r2SCAN meta-GGA run on Y-Pd-Al compound YPdAl [#62] finished: bulk modulus K = 103 GPa
r2SCAN meta-GGA run on Hf-Cu-Zn compound Hf2CuZn [#38] finished: Re(ε) at 633 nm = -3.8, imaginary part of the relative permittivity at 633 nm = 14
r2SCAN+rVV10 run on a-Sn0.65In0.35O1.82 (remark: a learned potential made the glass) finished: dielectric constant (electronic part) = 4.37, static dielectric constant ε0 = 16.3
r2SCAN meta-GGA run on lead bromide fluoride [#129] finished: specific isochoric heat capacity cv at T = 298 K = 0.236 J/(g K)
r2SCAN+rVV10 run on C12H22Br2MgN10O6 [#2] finished: Mg–O nearest-neighbor distance = 2.06 Å, H–Br nearest-neighbor distance = 2.23 Å
r2SCAN and r2SCAN+rVV10 run on AgGaP2S6 [#5] (remark: signs depend on the cell's orientation) finished: electronic contribution to the Pockels coefficient r22 = 0.61 pm/V, electronic contribution to the Pockels coefficient r61 = -0.33 pm/V, electronic contribution to the Pockels coefficient r12 = -0.33 pm/V, electronic contribution to the Pockels coefficient r32 = -0.13 pm/V, electronic contribution to the Pockels coefficient r41 = 0.03 pm/V, electronic contribution to the Pockels coefficient r52 = 0.02 pm/V
HSE06 hybrid DFT run on S in place of Si at the interface of C54-TiSi2(311) on Si(111), 1.3×10¹⁴ per cm² (remark: a lone dopant may differ; an idealized interface; the same calculation in r2SCAN failed its lab check) finished: ΦBn = 0.39 eV, hole Schottky barrier height = 0.76 eV
r2SCAN meta-GGA run on Pd-Ag-Zn compound PdAg2Zn4 [#10] finished: ρ × λ (worst axis) = 11.2 ×10⁻¹⁶ Ω m²
r2SCAN+rVV10 run on Ba-Cu compound BaCu [#194] (remark: metallic, and in good metals electrons carry most of the heat) finished: charge-carrier thermal conductivity LσT at 300 K calculated with r²SCAN = 23 W/(m·K), B/G ratio = 2.53, vl = 2.44 km s⁻¹, transverse speed of sound = 1.24 km s⁻¹, mean sound speed = 1.39 km s⁻¹, Debye characteristic temperature = 127 K, κ_min = 0.26 W/(m·K)
r2SCAN meta-GGA run on barium lutetium sulfide (BaLu2S4) [#62], at 600 K finished: ω at 50% κph accumulation = 41 cm^-1, ω at 90% κph accumulation = 102 cm^-1
HSE06 + spin-orbit coupling run on Ca4V2O9 [P-3c1], electrons (remark: The electrons are so heavy that they may hop rather than move in bands, which the calculation assumes) finished: Seebeck coefficient S at T = 600 K and doping concentration 1e+18 cm⁻³ = -829 μV/K, Seebeck coefficient S at T = 600 K and doping concentration 1e+19 cm⁻³ = -631 μV/K, Seebeck coefficient S at T = 600 K and doping concentration 1e+20 cm⁻³ = -432 μV/K, Seebeck coefficient S at T = 600 K and doping concentration 1e+21 cm⁻³ = -232 μV/K
r2SCAN meta-GGA run on yttrium aluminum germanide (Y11Al2Ge8) [#139], Ge 3d core level, reference: germanium, in space group 227 finished: binding energy with respect to EF = 28.24 eV, shift in binding energy = -1.12 eV, initial-state contribution to the binding energy shift = -0.91 eV, screening contribution to ΔEB = -0.21 eV